- Pu<sub>7</sub>O<sub>12</sub> (#148): r²SCAN+U average net Bader charge per Pu atom 2.27 e, average net Bader charge per O atom -1.32 e
- CaY<sub>2</sub>Al<sub>6</sub> (#191): r2SCAN average net Bader charge per Ca atom 1.26 e, average net Bader charge per Y atom 1.44 e, average net Bader charge per Al atom -0.69 e